| Crystal | Space group | Functional | Result |
|---|---|---|---|
| AlMo2 | P-3m1 | HSE03 | volume of the conventional unit cell 45.46 Å³; number of atoms in the cell 3 |
| Hf2N | I4_1/amd | optPBE-vdW | cell volume (12 atoms) 188.9 Å³ |
| Ru2TaP2 | P-3m1 | r2SCAN | volume of the unit cell 74.06 Å³; number of atoms in the cell 5 |
| U2KSe6 | Immm | r2SCAN | unit cell volume (Z = 2) 499.9 Å³ |
| Sn2TeSe4S2 | C2 | rVV10 | volume of the conventional unit cell 479.0 Å³; number of formula units Z 2 |
| NiSrGe2 | Cmcm | r2SCAN | cell volume V (16 atoms) 315.7 Å³; volume per atom 19.73 Å³ |
| Ba8Ge8H3 | Cmm2 | r2SCAN+rVV10 | unit-cell volume (38 atoms) 1075 Å³ |
| VTiO4 | Cmmm | MACE-MPA-0 (machine-learned potential) | conventional cell volume (12 atoms) 127.0 Å³ |
| Cr3Te2Se2 | C2/m | PBEsol | unit cell volume (14 atoms) 299.7 Å³ |
| Al2Si2O5(OH)4 | P1 | r2SCAN+rVV10 | cell volume (17 atoms) 162.0 Å³ |
| GaCoRuNb | F-43m | MS-PBEl | volume of the conventional unit cell 223.7 Å³; number of atoms in the cell 16 |
| cubic HfSrO3 | Pm-3m | optB88-vdW | unit-cell volume 69.49 Å³; number of atoms in the cell 5 |